Simulation summary

According to DFT-HSE06, MgIrZn (Amm2) has an electronic DOS in a window of about ±0.2 eV centered on the Fermi energy of 0.208 states/eV per atom.
At the DFT-HSE06 level, LiTaO2 (R3m) shows a calculated Eg^dir of 2.76 eV, a calculated band gap with SOC of 2.53 eV, a mass per unit volume of 9.55 g cm⁻³ and a formation energy with respect to competing phases of 25 meV per atom.
At the DFT-HSE06 level, CaMnTeO6 (P-31c) shows a calculated band-gap energy of 4.32 eV.
According to r2SCAN with HSE06 band edges, a F dopant on an O site in La2O2Te (I4/mmm) (growth conditions most conducive to defect formation) (remark: further charges may be stable) has a defect formation energy E^f for a mid-gap Fermi level of -0.71 eV.
According to MACE-MPA-0 (machine-learned potential), Mo4AlRuN2 (P-6m2) (-0.5% [11-20] uniaxial strain) has a volume of 12.5 Å³ per atom.
At the DFT-r2SCAN level, SrCaZn4 (F-43m) shows a principal component of the electric field gradient at the strontium site of 0.00 ×10²¹ V/m², a principal component of the electric field gradient at the calcium site of 0.00 ×10²¹ V/m², a principal component of the electric field gradient at the zinc site of 0.70 ×10²¹ V/m², a ηQ(Zn) of 0.00, a Zn NQCC (absolute value) of 2.06 MHz and a highest zero-field quadrupole resonance frequency of the Zn nuclei of 0.619 MHz.
At the DFT-HSE06 level, AuAg2 (C2/m) (-0.75% (001) biaxial strain) shows an electronic DOS in a window of about ±0.2 eV centered on the Fermi energy of 0.221 states/eV per atom, a strain energy Es of 0.973 meV per atom and a mean biaxial stress (tension positive) of -1.216 GPa.
At the DFT-PBEsol level, CaNb2Ir2 (I4/mmm) shows a bulk modulus of 160 GPa.
According to r2SCAN+SOC, holes in KAg2PS4 (I-42m) has a Seebeck coefficient (1e+18 cm⁻³ doping, 300 K) of 425 uV/K, a Seebeck coefficient (1e+19 cm⁻³ doping, 300 K) of 233 uV/K, a Seebeck coefficient (1e+20 cm⁻³ doping, 300 K) of 87 uV/K and a Seebeck coefficient (1e+21 cm⁻³ doping, 300 K) of 57 uV/K.
According to DFT-PBEsol, LaIrCoO6 (P312) has a volume of 12.5 Å³ per atom.
At the r2SCAN+rVV10 with HSE06 band edges level, a ZnSiAs2(101)/AgGaS2(101) heterostructure (remark: this method missed its lab check) shows a barrier height for holes going from ZnSiAs2 to AgGaS2 of 0.69 eV.
According to DFT-r2SCAN, a neutral vacant Sn site in Bi12SnO20 (I23) (tin chemical potential at its upper limit) has a ΔEf without atomic relaxation of 10.25 eV and a net moment change of 2 Bohr magnetons.